When a random alloy of Mn1.25Zr3.75Si3 (P63/mcm) is calculated with r2SCAN, the energy of formation is -0.7 eV/atom. When the (112) Y4NiGe8 surface (Pmm2) (ISPIN = 1) is calculated with r2SCAN, the surface energy is 1.0 J/m2. We ran r2SCAN shifted to the HSE06 gap on barium zirconium borate (BaZr(BO3)2) (R-3) and found that its refractive index at 589 nm (across c) is 1.82 and its refractive index at 589 nm (along c) is 1.73. When Bi4Co6O19 (R3) is calculated with r2SCAN+U, the mean Bader charge (Bi) is 2.12 e, the mean Bader charge (Co) is 1.68 e and the mean Bader charge (O) is -0.98 e. When Bi4O4Se3 (Amm2) is calculated with r2SCAN+rVV10, the calculated least direct gap is 1.25 eV. When a cerium atom occupying a zinc lattice site (Ce(Zn)) in ilmenite-type zinc metatitanate is calculated with r2SCAN with HSE06 band edges, the unpaired electrons (charge +2) is 0.00 and the unpaired electrons (charge +1) is 1. We ran r2SCAN+rVV10 on tin(IV) selenide (SnSe2) (I-42d) (T = 300 K) and found that its frequency below which heat is carried (50%) is 30 cm-1 and its frequency below which heat is carried (90%) is 86 cm-1. When migration of the hydrogen interstitial in polar orthorhombic hafnia (Pca21) (q = +1) is calculated with r2SCAN, the migration barrier (along [0 0 1]) is 0.82 eV, the upper bound on the migration barrier (within the (0 1 0) plane) is 0.88 eV and the upper bound on the migration barrier (in all three dimensions) is 1.48 eV.